{"formula": "orthorhombic Y3Ge5", "xc": "DFT (r2SCAN)", "remark": "with most of the surface rearranged", "elongation of the crystal's equilibrium form": 1.03, "ECS flatness": 1.02, "fraction of the Wulff shape covered by the predominant {hkl} family [%]": 28, "average surface energy γ_avg of the Wulff particle [J m-2]": 0.877, "energy of formation of a 5 nm nanocrystal [eV atom⁻¹]": -0.624, "sphericity of the Wulff shape": 0.94}